CaCoBN in P4/nmm; r2SCAN meta-GGA; g(E_F): 0.32 per eV per atom
PdAg₃ in Pmmn; r2SCAN meta-GGA; g(E_F): 0.25 per eV per atom
Ta₇Nb in I4/mmm; r2SCAN meta-GGA; g(E_F): 1.26 per eV per atom
Pd₅Ag₂Au₄ in P1̄; r2SCAN meta-GGA; g(E_F): 0.33 per eV per atom
Ta4NbRh5 in P4/mmm; r2SCAN meta-GGA; g(E_F): 0.71 per eV per atom
LaAu3Si2 in C2/m; r2SCAN meta-GGA; g(E_F): 0.32 per eV per atom
Pt₂InBi in P6̄m2; r2SCAN meta-GGA; g(E_F): 0.40 per eV per atom
Sc₂Ge in Pnma; r2SCAN meta-GGA; g(E_F): 0.42 per eV per atom
Mg₂NbRh₄In in P4/mmm; r2SCAN meta-GGA; g(E_F): 0.25 per eV per atom
Sc₆Rh₅Al in Immm; r2SCAN meta-GGA; g(E_F): 0.40 per eV per atom
Hf₃Zn₂Ga₂ in Immm; r2SCAN meta-GGA; g(E_F): 0.50 per eV per atom
Ba₃Pt₂Zn in Pnma; r2SCAN meta-GGA; g(E_F): 0.47 per eV per atom